Computed values

When Mn17O4(AsO6)2(AsO4)4 [P-1, No. 2] is calculated with r²SCAN+U, the magnetic moment is 0.00 μB per formula unit. When Ca3GeN [Pm-3m, No. 221] is calculated with r²SCAN (remark: the magnetic order is undecided), the magnetic moment is 0.56 μB/formula unit.